## tetragonal KInSe2 (#122)
M06-SX results
cell volume V: 508.2 Å³
number of atoms in the cell: 16

## orthorhombic BaCu3O4 (#65)
r²SCAN results
unit cell volume: 239.0 Å³
number of formula units Z: 2